{"formula": "orthorhombic AcRhO3", "sg": "Pnma", "xc": "DFT (r2SCAN)", "conventional cell volume (20 atoms) [Å³]": 262.4}
{"formula": "wurtzite zinc sulphide", "sg": "P63mc", "xc": "PBEsol+U", "conventional cell volume [Å³]": 73.58, "number of formula units Z": 2, "volume per atom [Å³]": 18.39}
{"formula": "LiNbO3-type magnesium metastannate", "xc": "DFT (r2SCAN)", "conventional cell volume (hexagonal axes) [Å³]": 333.0, "number of atoms in the cell": 30}
{"formula": "orthorhombic CsNb4Cl11", "sg": "Pmma", "xc": "DFT (r2SCAN)", "conventional cell volume (Z = 2) [Å³]": 784.0}
{"formula": "tetragonal Nb5MoSi2", "sg": "P-4m2", "xc": "DFT (r2SCAN)", "conventional cell volume (8 atoms) [Å³]": 129.4, "volume per atom [Å³]": 16.18}
{"formula": "CaBi2O4", "sg": "C2/m", "xc": "SevenNet-l3i5 (machine-learned potential)", "conventional cell volume (Z = 2) [Å³]": 251.7}
{"formula": "rhombohedral Ru4Pb3Si", "sg": "R3", "xc": "PET-MAD-S 1.6 (machine-learned potential)", "conventional cell volume (hexagonal axes) [Å³]": 426.3, "number of formula units Z": 3}
{"formula": "orthorhombic RbNa2BO3", "sg": "Pmmn", "xc": "DFT (r2SCAN)", "conventional cell volume (Z = 2) [Å³]": 264.5}
{"formula": "orthorhombic ordered CaAl1.5Ga2.5", "sg": "Amm2", "xc": "DFT (PBEsol)", "conventional cell volume (20 atoms) [Å³]": 403.1, "volume per atom [Å³]": 20.15}
{"formula": "orthorhombic Au3CuSn2", "sg": "Immm", "xc": "DFT (PBE)", "remark": "doubtful: it relaxed to a cell whose proportions differ from the given one's by over 8%", "conventional cell volume [Å³]": 242.3, "number of atoms in the cell": 12}
{"formula": "rhombohedral Cd2SSe", "sg": "R-3m", "xc": "SevenNet-0 (machine-learned potential)", "conventional cell volume (hexagonal axes) [Å³]": 267.4, "number of formula units Z": 3}
{"formula": "trigonal NbMoSi3C5", "sg": "P3m1", "xc": "DFT (PBEsol)", "conventional cell volume (Z = 1) [Å³]": 114.5}